Calculations on Sr₂LaWO₆ (C2/m) with r2SCAN+U yield a C46 of -15.8 GPa. Calculations on Sc2Mn3Ir (C2/m) with r2SCAN yield an absolute local spin moment on Sc including SOC of 0.24 μB and a net spin moment with SOC of 2.34 μB per formula unit. With r2SCAN, we obtain for MgGaAl (F-43m) a bare intraband plasma frequency ħω_p of 3.74 eV, a lowest bulk plasmon energy of 0.91 eV, a spectral width of the transmission window above the plasmon of 0.00 eV, a solar absorptance of an opaque sample of 44 %, a visible light transmission (VLT) through a 10 nm film of 8 % and a mean interband ε″ (800–2500 nm) of 4.8. Calculations on W3BC (Cmcm) with r2SCAN yield a mean atomic volume of 11.6 Å^3/atom. With HSE06, we obtain for a (11-23)-oriented surface of huntite-type TbFe₃(BO₃)₄ (outermost layer O, subsurface 2 O, from the bulk band edges) (remark: 4f levels left out) a surface electron affinity of 4.01 eV. Calculations on a (01-11)-oriented surface of Pt₂Au (P-3m1) with r2SCAN yield a work function of 5.58 eV. With r2SCAN, we obtain for a (011)-oriented surface of CaAu₂ (Imma) (outermost layer Au, subsurface CaAu) a shift of the outer Au atoms toward the vacuum, relative to the slab midplane of -0.29 Å. With PBEsol, we obtain for Ga6PAs3Sb2 (P3m1) a lowest optical phonon frequency at Γ (imaginary shown as negative) of 32.95 cm⁻¹, an average lattice thermal conductivity at 300 K of 16.32 W/m·K, an in-plane (⊥ c) lattice thermal conductivity at 300 K of 19.20 W/m·K and an orientation-averaged phonon thermal conductivity at 300 K for isotopically pure material of 16.61 W/m·K.